First-principles data

WTe3 (Cmcm, orthorhombic) by LDA -> calculated E_gap 0.0 eV
RbNa4Cu3F12 (Im-3, cubic) by HSE06 -> calculated E_gap 0.0 eV
BaSrAg2S2Se (Cm, monoclinic), under an applied pressure of 1 GPa by SCAN -> calculated E_gap 1.3 eV
Gd0.667Y2.333GaO6 (Cmc2_1, orthorhombic), random alloy by HSE06 -> calculated E_gap 5.4 eV
Ba2Ca13Ti15Tc2O48 (P1, triclinic) by r2SCAN -> calculated E_gap 1.0 eV
T′-neodymium cuprate by vdW-DF3-opt2 (remark: 4f levels left out) -> calculated E_gap 0.0 eV
KCdAsBr6 (P312, trigonal) by HSE06 -> calculated E_gap 3.8 eV
Na2LiBi (P6_3/mmc, hexagonal) by HSE06 -> calculated E_gap 0.5 eV